{"formula": "ScTeI", "sg": "Pmmn", "case": "carriers: electrons", "xc": "a thermal average over PBEsol's bands (fitted to HSE06's, with spin-orbit coupling)", "electrons' conductivity mass on HSE06's bands [mₑ]": 0.828}